According to r2SCAN, PuHfO3 [Pnma] has an effective mass of electrons of 1.80 mₑ.
According to r2SCAN+rVV10, orthorhombic Ba<sub>3</sub>CaSe<sub>4</sub> [Cmmm] has an effective mass of electrons of 0.46 mₑ.
At the r2SCAN level, Li3Rh2NpSe6 [C2/m] shows an effective mass of electrons of 1.10 mₑ.
According to r2SCAN, cubic Ac<sub>2</sub>Zr<sub>2</sub>O<sub>7</sub> [Fd-3m] has an effective mass of electrons of 0.73 mₑ.
According to r2SCAN+U, orthorhombic TlSr<sub>2</sub>CoO<sub>5</sub> [Cmc2<sub>1</sub>] has an effective mass of electrons of 0.61 mₑ.
According to optB88-vdW, monoclinic ordered Sc₂S₀.₅Se₀.₅Te₂ [Cm, monoclinic] (remark: doubtful) has an effective mass of electrons of 0.62 mₑ.
At the r2SCAN level, monoclinic CaAl<sub>2</sub>F<sub>8</sub> [C2/c] shows an effective mass of electrons of 0.59 mₑ.
At the PBEsol level, trigonal InAl<sub>3</sub>B<sub>2</sub>N<sub>6</sub> [P3m1] (at 10 GPa) shows an effective mass of electrons of 0.75 mₑ.
At the r2SCAN level, Rb3AmF8 [I4/mmm] shows an effective mass of electrons of 44.00 mₑ.
At the r2SCAN+rVV10 level, tetragonal RbIn<sub>4</sub>Br<sub>5</sub> [I4/m] shows an effective mass of electrons of 0.44 mₑ.
At the HSE06+D3(BJ) level, triclinic ZnAsSe<sub>2</sub>S [P-1] (remark: doubtful) shows an effective mass of electrons of 0.20 mₑ.
According to HSE06, tetragonal MgPb<sub>2</sub>ZnTe<sub>4</sub> [I-4] has an effective mass of electrons of 0.43 mₑ.
At the r2SCAN+rVV10 level, orthorhombic GeSbTe [Pnna] shows an effective mass of electrons of 0.40 mₑ.
At the r2SCAN+rVV10 level, (C6H8N2)(C6I2F4) [P-1] shows an effective mass of electrons of 4.30 mₑ.
According to r2SCAN, tetragonal MgB<sub>2</sub>Se<sub>4</sub> [I4/m] has an effective mass of electrons of 0.49 mₑ.
According to r2SCAN, Sb3O4F [Cc] has an effective mass of electrons of 1.50 mₑ.
At the vdW-DF2 level, tetragonal CuYS<sub>2</sub> [P-4m2] shows an effective mass of electrons of 0.31 mₑ.
At the r2SCAN level, ZnGa6SiN8 [P-42m] shows an effective mass of electrons of 0.20 mₑ.
According to r2SCAN+rVV10, Na2In2Te3Se [C2] has an effective mass of electrons of 0.24 mₑ.
According to r2SCAN+U, Ca3Ni2V3O12 [I-42d] has an effective mass of electrons of 14.00 mₑ.
At the HSE06+D3(BJ) level, C4H3Cl2NS [P21/c] shows an effective mass of electrons of 1.83 mₑ.
According to r2SCAN+D3(BJ), rhombohedral S [R-3] (+0.75% biaxial strain in the (0001) plane) has an effective mass of electrons of 0.97 mₑ.
According to r2SCAN+D3(BJ), orthorhombic Sr<sub>2</sub>Au<sub>2</sub>AsPO<sub>8</sub> [Amm2] has an effective mass of electrons of 0.45 mₑ.
According to r2SCAN+U, monoclinic Fe<sub>8</sub>SiO<sub>12</sub> [P2<sub>1</sub>/m] has an effective mass of electrons of 24.00 mₑ.
According to r2SCAN, trigonal RhC<sub>6</sub>N<sub>6</sub>H<sub>3</sub> [P-31m] (+2.4% biaxial strain in the (0001) plane, other dimensions held) (remark: doubtful: the result may have an error that comes from the set-up or the analysis) has an effective mass of electrons of 2.01 mₑ.
At the r2SCAN+D3(BJ) level, triclinic C<sub>4</sub>H<sub>5</sub>IN<sub>2</sub>O [P-1] (-4.5% biaxial strain in the (010) plane, other dimensions held) (remark: doubtful) shows an effective mass of electrons of 1.44 mₑ.
At the vdW-DF2 level, Hf2Fe3As2 [R3m] (remark: doubtful) shows an effective mass of electrons of 1.06 mₑ.
According to GLLB-SC, monoclinic Ge<sub>6</sub>SSe<sub>4</sub>Te [Cm] (remark: doubtful) has an effective mass of electrons of 0.25 mₑ.
According to r2SCAN+rVV10, monoclinic AgCrP<sub>2</sub>S<sub>6</sub> [P2/c] has an effective mass of electrons of 5.30 mₑ.
According to r2SCAN+rVV10, triclinic MgBr<sub>6</sub> [P-1] has an effective mass of electrons of 0.44 mₑ.
According to PBEsol, tetragonal SrCu<sub>2</sub>O<sub>2</sub> [I4<sub>1</sub>/amd] (+2% biaxial strain in the (001) plane) has an effective mass of electrons of 0.38 mₑ.
According to r2SCAN+rVV10, Rb2MgBr4 [P21/m] has an effective mass of electrons of 0.37 mₑ.